{"compound": "trigonal Zr8C3N3S2", "space_group": "P-3m1", "method": "DFT (r2SCAN)", "computed band gap [eV]": 0.00}
{"compound": "rhombohedral Sr3Lu(BO3)3", "space_group": "R-3", "method": "hybrid DFT (HSE06)", "computed band gap [eV]": 6.37}
{"compound": "Li4Zr3O8", "space_group": "P2/c", "method": "hybrid DFT (HSE06)", "computed band gap [eV]": 5.44}
{"compound": "orthorhombic CsYZnSe3", "space_group": "Cmcm", "system": "lattice parameters and atomic positions from r2SCAN+rVV10", "method": "PBE0", "computed band gap [eV]": 3.74, "experiment": "band gap = 2.29 eV (orthorhombic, single crystal, (001) face)"}
{"compound": "Li2TlAsBr6", "space_group": "R-3", "system": "on the lattice of Li2TlSbBr6", "method": "GAM", "computed band gap [eV]": 2.55}
{"compound": "Mo4W5", "space_group": "P-3m1", "system": "on the lattice of Ta4W5", "method": "hybrid DFT (HSE06)", "computed band gap [eV]": 0.00}
{"compound": "Zn0.257Cd0.743Se", "space_group": "F-43m", "system": "chemically disordered alloy", "method": "hybrid DFT (HSE06)", "computed band gap [eV]": 1.70}
{"compound": "trigonal RbCdSbBr6", "space_group": "P312", "method": "r2SCAN+SOC", "computed band gap [eV]": 3.01}
{"compound": "monoclinic YInGeS4", "space_group": "P2_1", "method": "r2SCAN+rVV10", "computed band gap [eV]": 1.64}
{"compound": "cubic U4Tc7Si6", "space_group": "Im-3m", "method": "DFT (r2SCAN)", "computed band gap [eV]": 0.00}
{"compound": "tetragonal Ba2TiTaO6", "space_group": "P4/mmm", "system": "with the lattice vectors of Ba2ZrTaO6", "method": "DFT-PBEsol", "computed band gap [eV]": 0.00}
{"compound": "CaRh2GaSi", "space_group": "I4mm", "system": "at 15 GPa", "method": "hybrid DFT (HSE06)", "computed band gap [eV]": 0.00}
{"compound": "WPt2Cu", "space_group": "P4/mmm", "system": "+1.5% biaxial strain in the (100) plane, other dimensions held", "method": "DFT (r2SCAN)", "computed band gap [eV]": 0.00}
{"compound": "rhombohedral Cs3Sm3ZrS8", "space_group": "R-3m", "method": "hybrid DFT (HSE06)", "remark": "4f levels left out", "computed band gap [eV]": 2.65}
{"compound": "orthorhombic Mg4ZnSe5", "space_group": "Cmc2_1", "method": "hybrid DFT (HSE06)", "computed band gap [eV]": 3.38}
{"compound": "monoclinic Gd2NF3", "space_group": "C2/m", "method": "hybrid DFT (HSE06)", "computed band gap [eV]": 4.16}